DFT results

When Ti₄W₂C₃P₃ in #15 is calculated with r2SCAN, the mean Bader charge (Ti) is 1.61 e, the mean Bader charge (W) is 1.35 e, the mean Bader charge (C) is -1.82 e and the mean Bader charge (P) is -1.22 e. When C₁₄H₁₄N₄O₄ in #2 is calculated with PET-MAD-S 1.6+D3(BJ) (machine-learned potential) (remark: without LO-TO splitting), the highest zone-center phonon frequency is 3213 cm⁻¹.